Simulation summary

ZrMoAl6 intermetallic [P4/mmm], partner: Al(001) | r2SCAN+rVV10 | adhesion energy per unit area on Al(001) calculated with r2SCAN+rVV10 3.18 J m-2 | r2SCAN+rVV10 wetting ratio with Al(001) 1.30